First-principles data

rVV10 predicts that Pb2ZnF6 [I4/mmm] has a unit cell volume of 255.8 Å³ and a number of atoms in the cell of 18.
PBEsol gives Ca<sub>3</sub>Al<sub>2</sub>Te<sub>6</sub> [R3, no. 146] a unit cell volume (hexagonal axes, 33 atoms) of 1208 Å³ and a volume per atom of 36.59 Å³.